Q: What does r2SCAN meta-GGA give for Mg4PdIn3 (P4/mmm)?
A: The energy above the convex hull is 12 meV per atom, the E_coh per atom is 2.56 eV/atom, the electronic DOS g(E_F) is 0.36 per eV per atom, the unrenormalized Sommerfeld coefficient γ_0 is 6.80 mJ/(mol K²) and the theoretical density is 5.46 g/cm³.